Formula	Symmetry	Theory	Result
Sc2Au2Ga	P4/mbm	DFT (r2SCAN)	PDOS(EF) of scandium 3d orbitals per eV per atom of Sc 0.82; PDOS(EF) of gold 5d orbitals per eV per atom of Au 0.069; PDOS(EF) of gallium 4s orbitals per eV per atom of Ga 0.034; PDOS(EF) of gallium 4p orbitals per eV per atom of Ga 0.40
Y₂Rh₃IrP₄	P4̄m2, no. 115	DFT (r2SCAN)	PDOS(EF) of yttrium 4d orbitals per eV per atom of Y 0.40; PDOS(EF) of rhodium 4d orbitals per eV per atom of Rh 0.37; PDOS(EF) of iridium 5d orbitals per eV per atom of Ir 0.62; PDOS(EF) of phosphorus 3p orbitals per eV per atom of P 0.22
Cu4SeS3	Pmn21	DFT (r2SCAN)	PDOS(EF) of copper 3d orbitals per eV per atom of Cu 0.57; PDOS(EF) of selenium 4p orbitals per eV per atom of Se 1.02; PDOS(EF) of sulfur 3p orbitals per eV per atom of S 0.81
Hf₂Cu₂Sn	Cmmm, no. 65	DFT (r2SCAN)	PDOS(EF) of hafnium 5d orbitals per eV per atom of Hf 1.26; PDOS(EF) of copper 3d orbitals per eV per atom of Cu 0.21; PDOS(EF) of tin 5s orbitals per eV per atom of Sn 0.028; PDOS(EF) of tin 5p orbitals per eV per atom of Sn 0.25